{"formula": "MgSeO4", "sg": "Pnma", "case": "F on O's site, site 8d at 0.12 0.05 0.33", "xc": "DD-RSH-CAM", "charge-state transition level (+/-) referenced to the VBM [eV]": 4.61, "charge-state transition level (+/-) under the CBM [eV]": 3.83}
{"formula": "wolframite-type magnesium molybdate", "sg": "P2/c", "case": "F_O, Wyckoff position 4g (0.28, 0.39, 0.06)", "xc": "HSE06", "remark": "further charges may be stable", "charge-state transition level (+/0) referenced to the VBM [eV]": 3.28, "charge-state transition level (+/0) under the CBM [eV]": 0.67}
{"formula": "rhombohedral Ba2LaSbO6", "sg": "R-3", "case": "Si_Sb", "xc": "HSE06", "charge-state transition level (2+/+) referenced to the VBM [eV]": 1.00, "charge-state transition level (2+/+) under the CBM [eV]": 4.85, "charge-state transition level (+/-) referenced to the VBM [eV]": 1.54, "charge-state transition level (+/-) under the CBM [eV]": 4.31}
{"formula": "amorphous Si36.36N18.18O45.45", "case": "F_i, averaged over sites", "xc": "HSE06", "remark": "this method failed its lab check in oxides; a learned potential made the glass; HSE06 spreads holes too much in silica; the carrier often lies away from the defect", "charge-state transition level (0/-) referenced to the VBM [eV]": 1.36, "charge-state transition level (0/-) under the CBM [eV]": 4.09}
{"formula": "trigonal Mg2Al2S5", "sg": "P-3m1", "case": "S_i", "xc": "r2SCAN+rVV10 with HSE06 band edges", "remark": "further charges may be stable", "charge-state transition level (0/2-) referenced to the VBM [eV]": 1.70, "charge-state transition level (0/2-) under the CBM [eV]": 1.24}
{"formula": "MgCdTe2", "sg": "Pmc21", "case": "Te vacancy, site 2a at 0 0.16 0.63", "xc": "r2SCAN+rVV10 with HSE06 band edges", "remark": "further charges may be stable", "charge-state transition level (2+/0) referenced to the VBM [eV]": 1.06, "charge-state transition level (2+/0) under the CBM [eV]": 1.35, "charge-state transition level (0/2-) referenced to the VBM [eV]": 2.13, "charge-state transition level (0/2-) under the CBM [eV]": 0.29}
{"formula": "tetragonal ordered Cd0.2Zn0.8Se", "sg": "I-4m2", "case": "V_Cd", "xc": "r2SCAN with HSE06 band edges", "charge-state transition level (-/2-) referenced to the VBM [eV]": 0.94, "charge-state transition level (-/2-) under the CBM [eV]": 1.17}
{"formula": "4H-carborundum", "sg": "P63mc", "case": "W_C, Wyck. 2b, frac. coords. 1/3 2/3 0.44", "xc": "r2SCAN with HSE06 band edges", "remark": "further charges may be stable", "charge-state transition level (3+/2+) referenced to the VBM [eV]": 0.72, "charge-state transition level (3+/2+) under the CBM [eV]": 2.42, "charge-state transition level (+/0) referenced to the VBM [eV]": 1.88, "charge-state transition level (+/0) under the CBM [eV]": 1.26, "charge-state transition level (0/-) referenced to the VBM [eV]": 3.00, "charge-state transition level (0/-) under the CBM [eV]": 0.14, "measured": "SiC (4H, P63mc): defect level below the conduction band 1.45 eV (for W, deep donor (+/0), approximate optical photoionization threshold, photo-induced absorption threshold)"}
{"formula": "CsNiCl3-type cesium cadmium tribromide", "case": "H_i", "xc": "r2SCAN+rVV10 with HSE06 band edges", "charge-state transition level (+/-) referenced to the VBM [eV]": 2.62, "charge-state transition level (+/-) under the CBM [eV]": 1.50}
{"formula": "Sr5SeS4", "sg": "C2/m", "case": "La on Sr's site, site 2a at 0 0 0", "xc": "r2SCAN+rVV10 with HSE06 band edges", "remark": "further charges may be stable", "charge-state transition level (+/0) referenced to the VBM [eV]": 3.24, "charge-state transition level (+/0) under the CBM [eV]": 0.05}
{"formula": "hexagonal Cs3B6H12Se4Br", "sg": "P63mc", "case": "V_Se, Wyck. 2b, frac. coords. 1/3 2/3 0.28", "xc": "r2SCAN with HSE06 band edges", "remark": "further charges may be stable", "charge-state transition level (+/0) referenced to the VBM [eV]": 0.35, "charge-state transition level (+/0) under the CBM [eV]": 5.27}
{"formula": "hexagonal CaAgBi", "sg": "P63mc", "case": "Sn_Bi", "xc": "r2SCAN+rVV10 with HSE06 band edges", "remark": "Its formation energy is below zero at every Fermi level, so either the crystal takes up this defect in bulk, or a competing phase that would limit it isn't listed", "charge-state transition level (0/-) referenced to the VBM [eV]": 0.00, "charge-state transition level (0/-) under the CBM [eV]": 0.12}